Calculations on montebrasite (LiAl(PO<sub>4</sub>)(OH)) with r2SCAN meta-GGA yield a highest infrared-active longitudinal optical mode frequency of 3574 1/cm. Calculations on Sr4MnF10 (space group I4/m) with r2SCAN+U and HSE06 yield a highest infrared-active longitudinal optical mode frequency of 402 1/cm. Calculations on HfTiS6 (space group Pm) with r2SCAN and r2SCAN+rVV10 yield a highest infrared-active longitudinal optical mode frequency of 575 1/cm. Calculations on orthorhombic BiSbSe<sub>3</sub> with r2SCAN and r2SCAN+rVV10 yield a highest infrared-active longitudinal optical mode frequency of 222 1/cm. With r2SCAN meta-GGA, we obtain for AgZnInF<sub>6</sub> (space group P-31c) a highest infrared-active longitudinal optical mode frequency of 492 1/cm. With r2SCAN and r2SCAN+rVV10, we obtain for PdSb<sub>2</sub>F<sub>12</sub> (space group P-1) a highest infrared-active longitudinal optical mode frequency of 718 1/cm. With r2SCAN and r2SCAN+rVV10, we obtain for W3MoSe4S4 (space group P-6m2) a highest infrared-active longitudinal optical mode frequency of 429 1/cm. With r2SCAN meta-GGA, we obtain for Ca<sub>2</sub>SnS<sub>3</sub> (space group P-3m1) a highest infrared-active longitudinal optical mode frequency of 331 1/cm.